Calculated properties

Compound & Space group & Functional & Result \\
\hline
Al3Cu2Fe2 & No. 65 & r2SCAN & E_above_hull 46 meV atom⁻¹; cohesive energy (E_coh) 4.18 eV per atom; electronic DOS g(EF) 0.27 per eV per atom; band value of the electronic specific heat coefficient 4.41 mJ/(mol K²); ρ 5.92 g/cm^3 \\
RhMn3Hf4 & No. 10 & r2SCAN & E_above_hull 103 meV atom⁻¹; cohesive energy (E_coh) 5.32 eV per atom; electronic DOS g(EF) 0.76 per eV per atom; band value of the electronic specific heat coefficient 14.40 mJ/(mol K²); ρ 11.6 g/cm^3; formation energy E_f calculated with spin–orbit coupling (SOC) -0.253 eV per atom \\
LaMnCuGe2 & I-4m2 & r2SCAN & E_above_hull 20 meV atom⁻¹; cohesive energy (E_coh) 4.37 eV per atom; electronic DOS g(EF) 0.39 per eV per atom; band value of the electronic specific heat coefficient 4.60 mJ/(mol K²); ρ 7.06 g/cm^3 \\
GaZn2PdLa & No. 44 & r2SCAN & E_above_hull 61 meV atom⁻¹; cohesive energy (E_coh) 3.36 eV per atom; electronic DOS g(EF) 0.54 per eV per atom; band value of the electronic specific heat coefficient 6.40 mJ/(mol K²); ρ 7.60 g/cm^3 \\
Sn3MoNb12 & No. 47 & r2SCAN & E_above_hull 0.0 meV atom⁻¹; cohesive energy (E_coh) 5.98 eV per atom; electronic DOS g(EF) 0.82 per eV per atom; band value of the electronic specific heat coefficient 31.0 mJ/(mol K²); ρ 8.85 g/cm^3; formation energy E_f calculated with spin–orbit coupling (SOC) -0.194 eV per atom \\
Tl3BiPo & P21/m & r²SCAN+rVV10 & E_above_hull 27 meV atom⁻¹; cohesive energy (E_coh) 2.54 eV per atom; electronic DOS g(EF) 0.08 per eV per atom; band value of the electronic specific heat coefficient 0.90 mJ/(mol K²); ρ 9.93 g/cm^3; formation energy E_f calculated with spin–orbit coupling (SOC) -0.093 eV per atom \\
Pd2RhMg4 & No. 65 & r2SCAN & E_above_hull 72 meV atom⁻¹; cohesive energy (E_coh) 3.45 eV per atom; electronic DOS g(EF) 0.34 per eV per atom; band value of the electronic specific heat coefficient 5.67 mJ/(mol K²); ρ 5.63 g/cm^3 \\
Ba3Ga2Al3 & P63/mmc & r2SCAN & E_above_hull 0.0 meV atom⁻¹; cohesive energy (E_coh) 3.25 eV per atom; electronic DOS g(EF) 0.43 per eV per atom; band value of the electronic specific heat coefficient 8.16 mJ/(mol K²); ρ 4.66 g/cm^3 \\
Ga2Ca8Ge & No. 12 & r2SCAN & E_above_hull 40 meV atom⁻¹; cohesive energy (E_coh) 2.77 eV per atom; electronic DOS g(EF) 0.38 per eV per atom; band value of the electronic specific heat coefficient 9.9 mJ/(mol K²); ρ 2.64 g/cm^3 \\
BiAu2BaSb & No. 11 & r²SCAN+rVV10 & E_above_hull 0.0 meV atom⁻¹; cohesive energy (E_coh) 3.69 eV per atom; electronic DOS g(EF) 0.30 per eV per atom; band value of the electronic specific heat coefficient 3.50 mJ/(mol K²); ρ 10.52 g/cm^3; formation energy E_f calculated with spin–orbit coupling (SOC) -0.636 eV per atom \\
Ga2Au6Mn & No. 15 & r2SCAN & E_above_hull 68 meV atom⁻¹; cohesive energy (E_coh) 3.41 eV per atom; electronic DOS g(EF) 0.30 per eV per atom; band value of the electronic specific heat coefficient 6.39 mJ/(mol K²); ρ 14.46 g/cm^3; formation energy E_f calculated with spin–orbit coupling (SOC) -0.146 eV per atom \\
Pt9Cr2Mo & No. 123 & r2SCAN & E_above_hull 19 meV atom⁻¹; cohesive energy (E_coh) 5.62 eV per atom; electronic DOS g(EF) 1.03 per eV per atom; band value of the electronic specific heat coefficient 29.3 mJ/(mol K²); ρ 18.04 g/cm^3; formation energy E_f calculated with spin–orbit coupling (SOC) -0.299 eV per atom \\
Y4NiIr2 & R-3m & r2SCAN & E_above_hull 12 meV atom⁻¹; cohesive energy (E_coh) 5.76 eV per atom; electronic DOS g(EF) 0.48 per eV per atom; band value of the electronic specific heat coefficient 7.91 mJ/(mol K²); ρ 8.52 g/cm^3; formation energy E_f calculated with spin–orbit coupling (SOC) -0.698 eV per atom \\
SnRh2Ba2 & No. 15 & r2SCAN & E_above_hull 0.0 meV atom⁻¹; cohesive energy (E_coh) 4.14 eV per atom; electronic DOS g(EF) 0.59 per eV per atom; band value of the electronic specific heat coefficient 6.90 mJ/(mol K²); ρ 7.46 g/cm^3; formation energy E_f calculated with spin–orbit coupling (SOC) -0.501 eV per atom \\
TiTa2Se2S4 & P3m1 & r²SCAN+rVV10 & E_above_hull 67 meV atom⁻¹; cohesive energy (E_coh) 5.54 eV per atom; electronic DOS g(EF) 0.34 per eV per atom; band value of the electronic specific heat coefficient 7.20 mJ/(mol K²); ρ 6.09 g/cm^3; formation energy E_f calculated with spin–orbit coupling (SOC) -1.170 eV per atom \\
BiIrCa2N & No. 123 & r2SCAN & E_above_hull 97 meV atom⁻¹; cohesive energy (E_coh) 4.42 eV per atom; electronic DOS g(EF) 0.46 per eV per atom; band value of the electronic specific heat coefficient 5.40 mJ/(mol K²); ρ 7.52 g/cm^3; formation energy E_f calculated with spin–orbit coupling (SOC) -0.743 eV per atom \\
ZnNi12Ge3 & No. 123 & r2SCAN & E_above_hull 6 meV atom⁻¹; cohesive energy (E_coh) 4.52 eV per atom; electronic DOS g(EF) 0.57 per eV per atom; band value of the electronic specific heat coefficient 21.6 mJ/(mol K²); ρ 9.29 g/cm^3 \\
SnAg2BaGe & No. 107 & r2SCAN & E_above_hull 18 meV atom⁻¹; cohesive energy (E_coh) 3.37 eV per atom; electronic DOS g(EF) 0.35 per eV per atom; band value of the electronic specific heat coefficient 4.10 mJ/(mol K²); ρ 7.24 g/cm^3; formation energy E_f calculated with spin–orbit coupling (SOC) -0.388 eV per atom \\
Gd5Sn3O & I4/mcm & r2SCAN & E_above_hull 0.0 meV atom⁻¹; cohesive energy (E_coh) 5.04 eV per atom; electronic DOS g(EF) 0.33 per eV per atom; band value of the electronic specific heat coefficient 7.02 mJ/(mol K²); ρ 8.09 g/cm^3; formation energy E_f calculated with spin–orbit coupling (SOC) -1.404 eV per atom \\
Ta2Ba3S7 & No. 139 & r²SCAN+rVV10 & E_above_hull 30 meV atom⁻¹; cohesive energy (E_coh) 5.60 eV per atom; electronic DOS g(EF) 0.20 per eV per atom; band value of the electronic specific heat coefficient 5.8 mJ/(mol K²); ρ 5.66 g/cm^3; formation energy E_f calculated with spin–orbit coupling (SOC) -1.861 eV per atom \\
V3TiO8 & No. 8 & r2SCAN & E_above_hull 19 meV atom⁻¹; cohesive energy (E_coh) 6.24 eV per atom; electronic DOS g(EF) 0.12 per eV per atom; band value of the electronic specific heat coefficient 3.5 mJ/(mol K²); ρ 3.99 g/cm^3 \\
CuYSi & No. 129 & r2SCAN & E_above_hull 56 meV atom⁻¹; cohesive energy (E_coh) 4.91 eV per atom; electronic DOS g(EF) 0.33 per eV per atom; band value of the electronic specific heat coefficient 2.31 mJ/(mol K²); ρ 5.45 g/cm^3 \\
ZnMnSrP & No. 129 & r²SCAN+rVV10 & E_above_hull 141 meV atom⁻¹; cohesive energy (E_coh) 3.30 eV per atom; electronic DOS g(EF) 0.44 per eV per atom; band value of the electronic specific heat coefficient 4.16 mJ/(mol K²); ρ 4.55 g/cm^3 \\
CuPdNi2Sc4 & No. 166 & r2SCAN & E_above_hull 9 meV atom⁻¹; cohesive energy (E_coh) 4.70 eV per atom; electronic DOS g(EF) 0.60 per eV per atom; band value of the electronic specific heat coefficient 11.28 mJ/(mol K²); ρ 5.87 g/cm^3 \\